First-principles data

Crystal, Symmetry, Method, Result
S28Ti15, P321, r²SCAN+rVV10, unit cell volume 840.6 Å³; number of formula units Z 1
MgPdPrPt, P63mc, GGA-PBEsol, conventional cell volume (8 atoms) 158.3 Å³
Cu4Ho3Sn4, C2/m, r²SCAN, volume of the unit cell (22 atoms) 445.5 Å³; volume per atom 20.25 Å³
ZrZn, Pnma, GGA-PBEsol, unit cell volume (Z = 4) 144.5 Å³; volume per atom 18.06 Å³
GeSc2Te, Cmcm, r²SCAN, conventional cell volume (Z = 4) 357.0 Å³
InSc3, Pm-3m, LDA, unit cell volume 84.71 Å³; number of formula units Z 1
wurtzite GaP, P63mc, r²SCAN, unit cell volume 81.01 Å³; number of atoms in the cell 4
β-Ca, -, r²SCAN, cell volume (2 atoms) 86.46 Å³
Pb2NiWO6, Fm-3m, GGA-PBEsol, unit cell volume (Z = 4) 492.1 Å³
AlIn2N2Sb, P3m1, PBE+D3(BJ), cell volume 109.2 Å³; number of atoms in the cell 6; volume per atom 18.21 Å³
CaCo9Lu2, R-3m, r²SCAN, "volume of the conventional unit cell (hexagonal axes, Z = 3) 514.8 Å³"
CoAgNi4Ga2, I4/mmm, SevenNet-0 (machine-learned potential), conventional cell volume 197.5 Å³; number of atoms in the cell 16
ErNaO2, I41/amd, GGA-PBEsol, cell volume V (Z = 4) 210.2 Å³
YVCo3, P4/nmm, r²SCAN, unit-cell volume (Z = 2) 154.5 Å³
Li15Nb16O48, R3, r²SCAN, volume of the conventional unit cell (hexagonal axes) 2545 Å³; number of atoms in the cell 237
Ag3CuMg2, R-3m, WC, cell volume (hexagonal axes) 318.3 Å³; number of formula units Z 3
Fe6Ni16Si7, Fm-3m, r²SCAN, unit cell volume (116 atoms) 1310 Å³
Ag4TiTe4, I-42m, HSE, unit-cell volume (18 atoms) 538.0 Å³; volume per atom 29.89 Å³
AlCuPdZr, F-43m, GGA-PBEsol, volume of the unit cell (Z = 4) 248.7 Å³
AlBNP, P3m1, r²SCAN, cell volume 45.80 Å³; number of formula units Z 1; volume per atom 11.45 Å³
As2LaPd2, I4/mmm, revTPSS, unit cell volume (Z = 2) 191.0 Å³
Pt8Ge, I4/mmm, PET-OMat-S (machine-learned potential), volume of the unit cell (Z = 2) 280.1 Å³; volume per atom 15.56 Å³
NiAs-type IrSn, P63/mmc, LAK, conventional cell volume 80.78 Å³; number of formula units Z 2
LaY3Co8P8, P4/mmm, r²SCAN, unit cell volume 285.8 Å³; number of formula units Z 1